Computed values

Pt5Ag2ZnB2 [#127] / r2SCAN / states at Fermi level with spin-orbit coupling 0.28 per eV per atom